{"formula": "Ti5Nb3B8C4", "sg": "R-3m", "case": "H_i", "xc": "r2SCAN", "remark": "in a cell of 60 atoms", "H binding energy (one added atom) [eV]": -1.34, "effective volume of one added hydrogen atom [Å^3]": 2.8}